First-principles data

With r2SCAN, we obtain for CoPTe (Pmn2₁, No. 31) an interband transition threshold of 0.91 eV, a solar absorptance αs (opaque) of 50 %, a visible light transmission (VLT) through a 10 nm film of 17 %, a spectral width of the hyperbolic regime of 0.00 eV and an interband ε2 averaged over 800–2500 nm of 5.7. With r2SCAN, we obtain for ScHfIr (Pnma, No. 62) an average volume of scandium atoms by Bader partitioning of 11.7 Å^3, an average volume of hafnium atoms by Bader partitioning of 15.5 Å^3 and an average volume of iridium atoms by Bader partitioning of 32.8 Å^3. Calculations on H in an interstitial position in a-Hf₁₆.₆₇Si₁₆.₆₇O₆₆.₆₇ (average over sites) with HSE06 (remark: this method missed its lab check; a learned potential made the glass; only 5 of 12 sites gave a value) yield a vertical trap level above the valence band edge for q = 0 → +1 of 3.13 eV and a vertical charge transition level below the CBM, charge 0 to +1 of 2.84 eV. With HSE06 + spin-orbit coupling, we obtain for n-type carriers in Li₄SrN₂ (I4₁/amd, No. 141) a maximum power factor divided by relaxation time at 300 K of 2.4 ×10¹⁰ W/(m K² s), a maximum power factor divided by relaxation time at 600 K of 10 ×10¹⁰ W/(m K² s) and a maximum power factor divided by relaxation time at 900 K of 21 ×10¹⁰ W/(m K² s). With r2SCAN shifted to the HSE06 gap, we obtain for NaMg₃(HPO₄)₂(PO₄) (C2/c, No. 15) a RI (long-wavelength limit) of 1.59, an optical dielectric constant of 2.53, an index of refraction at 589 nm of 1.60, a Δn(λ → ∞) of 0.041, a double refraction for 589 nm light of 0.042 and a νd of 90. With r2SCAN, we obtain for SrCaPb₂O₆ (R3, No. 146) a total magnetic moment per atom of 0.00 μB per atom. With r2SCAN, we obtain for Hf₃TaZn₂ (P4/mmm, No. 123) an unscreened free-carrier plasma energy ħω_p of 4.14 eV, a minimum unscreened ħω_p over polarizations of 1.71 eV, a first (lowest) plasmon energy of 16.85 eV, a solar absorptance αs (opaque) of 44 %, a visible light transmission (VLT) through a 10 nm film of 23 % and a spectral width of the hyperbolic regime of 0.00 eV. Calculations on the (010) surface of CsYMnSe3 (Cmcm) with r2SCAN yield a surface IP of 2.92 eV. Calculations on NiGa₂Al₆ (P6̄2m, No. 189) with r2SCAN yield a Fermi-level density of states of 0.19 per eV per atom. Calculations on Ba₂AgTe₄ (P4̄m2, No. 115) with r2SCAN+rVV10 yield an Ag 4d projected DOS at the Fermi level (states/eV per Ag atom) of 0.20, a Ba 5d projected DOS at the Fermi level (states/eV per Ba atom) of 0.088, a Te 5s projected DOS at the Fermi level (states/eV per Te atom) of 0.013 and a Te 5p projected DOS at the Fermi level (states/eV per Te atom) of 0.58. With r2SCAN, we obtain for SrCu₇Zn₅ (Imm2, No. 44) a Fermi-level density of states of 0.31 per eV per atom. With PBEsol, we obtain for the (110) surface of Cr5Al (P4/mmm) (4.1 Å film) a surface energy σ of 2.85 J/m^2. With optB86b-vdW, we obtain for Ca₃SnSe₄ (R3̄m, No. 166) a computed Eg (direct) of 1.49 eV. Calculations on Li on the Au site in Hf₃Ir₂Au₃ (P6̄2m, No. 189) (1 of 9 replaced) with r2SCAN+SOC (remark: doubtful) yield a N(E) within ~0.4 eV of EF of 0.451 states/eV per atom. Calculations on TiZrSnSe₆ (R3, No. 146) with rVV10 yield a G_VRH of 14.75 GPa, an aggregate Young's modulus Y (VRH) of 38.90 GPa, a C11 of 81.94 GPa, a C12 of 33.03 GPa, a C13 of 20.70 GPa and a C33 of 37.90 GPa. Calculations on Rb2HgBr3Cl (Immm) with r2SCAN+rVV10 yield a computed bandgap energy of 1.43 eV. Calculations on the (010) surface of Ba2V2O7 (C2/m) (ending in Ba over 2 O, from the bulk band edges) with r2SCAN yield a surface electron affinity of 1.44 eV. Calculations on the cobalt(0001)/lithium carbonate (001) (zabuyelite type) interface with r2SCAN+rVV10 (remark: this method failed a lab check: a work of adhesion's change between two substrates) yield a work of separation W_sep of 0.49 J/m^2, an adhesion energy Wad (capped at twice the metal's surface energy) of 0.49 J/m^2 and a Young–Dupré contact angle of 144 °. Calculations on S on the N site in Li₆NBr₃ (Ibca, No. 73) (8a site at x = 0, y = 0, z = 0, growth conditions giving the lowest defect formation energy) with r2SCAN with HSE06 band edges yield a formation energy at the VBM for charge state +1 of -1.72 eV, a formation energy at the VBM for charge state 0 of 1.69 eV and a formation energy at the VBM for charge state -1 of 5.61 eV. With r2SCAN, we obtain for La2RhZn2 (C2/m) a shear modulus of 18.1 GPa, an elastic modulus (E) of 49.2 GPa, a Poisson ratio of 0.36, a mass density of 6.96 g/cm³, a bulk modulus B of 56.4 GPa and a universal anisotropy of 0.56. Calculations on Ba₃AgAu₂ (Cmmm, No. 65) with r2SCAN yield a plasma energy of 4.81 eV, a vF,rms of 5.82 ×10⁵ m/s, a ρλ of 13.1 ×10⁻¹⁶ Ω m², a lowest Drude plasma frequency of 4.35 eV, a plasma frequency along the direction where it is highest of 5.04 eV and a ρ × λ (best axis) of 11.8 ×10⁻¹⁶ Ω m². With r2SCAN, we obtain for Sc₆OsZn₅ (Cmmm, No. 65) a computed bandgap energy of 0.00 eV. Calculations on the a-AlGaO₃–gallium nitride interface with dielectric-dependent PBE0 (remark: a learned potential made the glass) yield a computed band gap of the dielectric of 5.83 eV. Calculations on diphosphorus triselenide (P3̄m1, No. 164) with MACE-MPA-0+D3(BJ) (machine-learned potential) yield a K0 of 46 GPa. Calculations on Mg2Nb2Ir3 (R-3m) with r2SCAN yield a computed bandgap energy of 0.00 eV. Calculations on C₁₀H₁₆N₆NiO₆ (P2₁/c, No. 14) with r2SCAN+rVV10 yield an E above hull of 352 meV atom⁻¹, a cohesive energy per atom of 4.48 eV per atom and a mass density of 1.70 g/cm³. With r2SCAN, we obtain for calcite LuBO3 (R-3c) an electron effective mass m* of 0.48 m0. Calculations on BaAu₂Ga₅ (C2/m, No. 12) with r2SCAN yield an interband imaginary permittivity ε″ at 3 eV of 13 and an interband imaginary permittivity ε″ at 5 eV of 4.5. With r2SCAN, we obtain for MgHfZn₂ (P4/mmm, No. 123) an interband imaginary permittivity ε″ at 0.5 eV of 55, an interband imaginary permittivity ε″ at 0.75 eV of 48, an interband imaginary permittivity ε″ at 1 eV of 39, an interband imaginary permittivity ε″ at 1.25 eV of 23, an interband imaginary permittivity ε″ at 1.5 eV of 14 and an interband imaginary permittivity ε″ at 2 eV of 15. With r2SCAN+rVV10, we obtain for C24H20N2O10 (P1) a mean atoms-in-molecules (AIM) charge on C of 0.41 e, a mean atoms-in-molecules (AIM) charge on H of 0.26 e, a mean atoms-in-molecules (AIM) charge on O of -1.24 e and a mean atoms-in-molecules (AIM) charge on N of -1.36 e. Calculations on Ti2AgAl3 (Cmmm) (-0.75% biaxial strain in the (010) plane) with r2SCAN yield a N(E) within ~0.2 eV of EF of 0.447 states/eV per atom, an energy relative to the unstrained structure of 1.206 meV atom⁻¹ and a mean in-plane stress (negative in compression) of -1.670 GPa. With HSE06, we obtain for Mg on Li's site in LiAlTe2 (I-42d) an ε(-1/+1) − Ev of 2.68 eV and an Ec − ε(-1/+1) of 0.40 eV.